DFT results

r²SCAN+rVV10 and r²SCAN run on Ba2GeS5 [#8] (remark: signs depend on the cell's orientation) finished: piezoelectric stress constant (e31) = -0.26 C/m², piezoelectric stress constant (e32) = -0.06 C/m², piezoelectric stress constant (e33) = 0.47 C/m², piezoelectric stress constant (e35) = 0.16 C/m²
r2SCAN meta-GGA run on Rh-Cu-Zn compound Rh2Cu3Zn3 [#47] finished: per-atom electron population of the occupied Rh(4d) states = 8.8, centroid of the occupied Rh 4d PDOS (EF = 0) = -2.25 eV, per-atom electron population of the occupied Cu(3d) states = 9.8, centroid of the occupied Cu 3d PDOS (EF = 0) = -2.78 eV, per-atom electron population of the occupied Zn(3d) states = 10, centroid of the occupied Zn 3d PDOS (EF = 0) = -7.29 eV